Crystal; Symmetry; Case; Functional; Result
C16H39NaO6Si3; R3; -; r²SCAN+rVV10 shifted to the HSE06 gap; "n_⊥c (λ = 589 nm) 1.61; refractive index at 589 nm for light polarized along c 1.59"
InGeS3; C2/m; -; r²SCAN and r²SCAN+rVV10; frequency of the highest polar LO mode 414 cm⁻¹
Eu2RhH6; Fm-3m; (110)-oriented surface; r2SCAN; specific surface energy 0.7 J m⁻²
Ba4RhAu; C2/c; -; r²SCAN+rVV10; "resistivity × MFP, worst axis 70.6 ×10⁻¹⁶ Ω m²; current spin polarization 5 %"